Computed values

Compound  Space group  Functional  Result
CrNi15Zn4  P4/mmm, No. 123  DFT (r2SCAN)  Drude plasma energy ħΩ_p 3.51 eV; RMS Fermi velocity 2.81 ×10⁵ m/s; ρλ 14.3 ×10⁻¹⁶ Ω m²; min. plasma freq. 2.43 eV; highest plasma frequency ωp in any direction 3.94 eV; ρλ along the most favorable axis 11.3 ×10⁻¹⁶ Ω m²
Ba2NiReO6  Fm-3m, No. 225  r2SCAN+U  Drude plasma energy ħΩ_p 1.21 eV; RMS Fermi velocity 1.32 ×10⁵ m/s; ρλ 52.5 ×10⁻¹⁶ Ω m²; current spin polarisation P 100 %
permingeatite (Cu3SbSe4)  -  DFT (r2SCAN)  Drude plasma energy ħΩ_p 1.78 eV; RMS Fermi velocity 3.37 ×10⁵ m/s; ρλ 54.7 ×10⁻¹⁶ Ω m²; min. plasma freq. 1.49 eV; highest plasma frequency ωp in any direction 1.91 eV; ρλ along the most favorable axis 48.5 ×10⁻¹⁶ Ω m²
quadruple perovskite BiCu3Cr4O12  Im-3, No. 204  r2SCAN+U  Drude plasma energy ħΩ_p 1.50 eV; RMS Fermi velocity 2.09 ×10⁵ m/s; ρλ 48.1 ×10⁻¹⁶ Ω m²; current spin polarisation P 100 %
TaFeCoGa  F-43m, No. 216  DFT (r2SCAN)  Drude plasma energy ħΩ_p 3.66 eV; RMS Fermi velocity 4.88 ×10⁵ m/s; ρλ 18.7 ×10⁻¹⁶ Ω m²
Ba2Au3Zn4Ga  P-4m2  DFT (r2SCAN)  Drude plasma energy ħΩ_p 4.09 eV; RMS Fermi velocity 5.59 ×10⁵ m/s; ρλ 18.3 ×10⁻¹⁶ Ω m²; min. plasma freq. 2.95 eV; highest plasma frequency ωp in any direction 4.55 eV; ρλ along the most favorable axis 14.7 ×10⁻¹⁶ Ω m²
ErMn2Si2  I4/mmm  DFT (r2SCAN)  Drude plasma energy ħΩ_p 3.37 eV; RMS Fermi velocity 4.30 ×10⁵ m/s; ρλ 18.9 ×10⁻¹⁶ Ω m²; min. plasma freq. 3.25 eV; highest plasma frequency ωp in any direction 3.60 eV; ρλ along the most favorable axis 17.7 ×10⁻¹⁶ Ω m²
RhP  Pnma, No. 62  DFT (r2SCAN)  Drude plasma energy ħΩ_p 3.27 eV; RMS Fermi velocity 3.67 ×10⁵ m/s; ρλ 19.6 ×10⁻¹⁶ Ω m²; min. plasma freq. 2.65 eV; highest plasma frequency ωp in any direction 3.84 eV; ρλ along the most favorable axis 15.1 ×10⁻¹⁶ Ω m²
Y2C3  I-43d, No. 220  DFT (r2SCAN)  Drude plasma energy ħΩ_p 1.38 eV; RMS Fermi velocity 1.98 ×10⁵ m/s; ρλ 55.0 ×10⁻¹⁶ Ω m²
ScWCr  Imma, No. 74  DFT (r2SCAN)  Drude plasma energy ħΩ_p 3.00 eV; RMS Fermi velocity 2.48 ×10⁵ m/s; ρλ 14.8 ×10⁻¹⁶ Ω m²; min. plasma freq. 1.71 eV; highest plasma frequency ωp in any direction 4.14 eV; ρλ along the most favorable axis 8.65 ×10⁻¹⁶ Ω m²
Ti6CoRh  I4/mmm, No. 139  DFT (r2SCAN)  Drude plasma energy ħΩ_p 2.96 eV; RMS Fermi velocity 2.31 ×10⁵ m/s; ρλ 13.9 ×10⁻¹⁶ Ω m²; min. plasma freq. 2.23 eV; highest plasma frequency ωp in any direction 3.27 eV; ρλ along the most favorable axis 11.4 ×10⁻¹⁶ Ω m²
Au5In4Sn  I4/m, No. 87  DFT (r2SCAN)  Drude plasma energy ħΩ_p 7.63 eV; RMS Fermi velocity 12.0 ×10⁵ m/s; ρλ 10.7 ×10⁻¹⁶ Ω m²; min. plasma freq. 7.50 eV; highest plasma frequency ωp in any direction 7.69 eV; ρλ along the most favorable axis 10.5 ×10⁻¹⁶ Ω m²
Sc2RhIr  Fm-3m  DFT (r2SCAN)  Drude plasma energy ħΩ_p 3.71 eV; RMS Fermi velocity 5.66 ×10⁵ m/s; ρλ 21.9 ×10⁻¹⁶ Ω m²
Y2Co5Ni12  R-3m, No. 166  DFT (r2SCAN)  Drude plasma energy ħΩ_p 3.45 eV; RMS Fermi velocity 2.56 ×10⁵ m/s; ρλ 15.3 ×10⁻¹⁶ Ω m²; min. plasma freq. 3.40 eV; highest plasma frequency ωp in any direction 3.48 eV; ρλ along the most favorable axis 14.8 ×10⁻¹⁶ Ω m²
ordered Hf0.5Ti1.5Sb  I4mm, No. 107  DFT (r2SCAN)  Drude plasma energy ħΩ_p 3.27 eV; RMS Fermi velocity 3.49 ×10⁵ m/s; ρλ 16.9 ×10⁻¹⁶ Ω m²; min. plasma freq. 2.30 eV; highest plasma frequency ωp in any direction 3.66 eV; ρλ along the most favorable axis 13.7 ×10⁻¹⁶ Ω m²
CrRhAs2  Pmc2_1, No. 26  DFT (r2SCAN)  Drude plasma energy ħΩ_p 3.00 eV; RMS Fermi velocity 3.79 ×10⁵ m/s; ρλ 22.6 ×10⁻¹⁶ Ω m²; min. plasma freq. 2.56 eV; highest plasma frequency ωp in any direction 3.36 eV; ρλ along the most favorable axis 19.5 ×10⁻¹⁶ Ω m²
LaZrSb2  R-3m, No. 166  r2SCAN+rVV10  Drude plasma energy ħΩ_p 3.72 eV; RMS Fermi velocity 5.20 ×10⁵ m/s; ρλ 19.5 ×10⁻¹⁶ Ω m²; min. plasma freq. 3.64 eV; highest plasma frequency ωp in any direction 3.76 eV; ρλ along the most favorable axis 19.1 ×10⁻¹⁶ Ω m²
NbNiZn2  P4/mmm, No. 123  DFT (r2SCAN)  Drude plasma energy ħΩ_p 5.54 eV; RMS Fermi velocity 5.64 ×10⁵ m/s; ρλ 9.63 ×10⁻¹⁶ Ω m²; min. plasma freq. 5.14 eV; highest plasma frequency ωp in any direction 5.73 eV; ρλ along the most favorable axis 8.70 ×10⁻¹⁶ Ω m²
LaCu2SbAs  P4/nmm, No. 129  DFT (r2SCAN)  Drude plasma energy ħΩ_p 3.88 eV; RMS Fermi velocity 7.60 ×10⁵ m/s; ρλ 27.4 ×10⁻¹⁶ Ω m²; min. plasma freq. 1.82 eV; highest plasma frequency ωp in any direction 4.57 eV; ρλ along the most favorable axis 20.7 ×10⁻¹⁶ Ω m²
Sc6Ni2Pd  Immm, No. 71  DFT (r2SCAN)  Drude plasma energy ħΩ_p 1.94 eV; RMS Fermi velocity 1.79 ×10⁵ m/s; ρλ 25.1 ×10⁻¹⁶ Ω m²; min. plasma freq. 1.59 eV; highest plasma frequency ωp in any direction 2.16 eV; ρλ along the most favorable axis 19.0 ×10⁻¹⁶ Ω m²
CoTe2I  P-1  r2SCAN+rVV10  Drude plasma energy ħΩ_p 2.79 eV; RMS Fermi velocity 4.02 ×10⁵ m/s; ρλ 27.6 ×10⁻¹⁶ Ω m²; min. plasma freq. 1.27 eV; highest plasma frequency ωp in any direction 3.73 eV; ρλ along the most favorable axis 17.0 ×10⁻¹⁶ Ω m²
Zr5N2  C2/c, No. 15  DFT (r2SCAN)  Drude plasma energy ħΩ_p 2.17 eV; RMS Fermi velocity 2.33 ×10⁵ m/s; ρλ 26.3 ×10⁻¹⁶ Ω m²; min. plasma freq. 2.01 eV; highest plasma frequency ωp in any direction 2.39 eV; ρλ along the most favorable axis 20.9 ×10⁻¹⁶ Ω m²
La5As4Se  Immm, No. 71  r2SCAN+rVV10  Drude plasma energy ħΩ_p 2.90 eV; RMS Fermi velocity 6.45 ×10⁵ m/s; ρλ 38.8 ×10⁻¹⁶ Ω m²; min. plasma freq. 2.68 eV; highest plasma frequency ωp in any direction 3.10 eV; ρλ along the most favorable axis 33.6 ×10⁻¹⁶ Ω m²
ScNi  Pnma, No. 62  DFT (r2SCAN)  Drude plasma energy ħΩ_p 3.74 eV; RMS Fermi velocity 3.52 ×10⁵ m/s; ρλ 12.9 ×10⁻¹⁶ Ω m²; min. plasma freq. 2.94 eV; highest plasma frequency ωp in any direction 4.27 eV; ρλ along the most favorable axis 10.5 ×10⁻¹⁶ Ω m²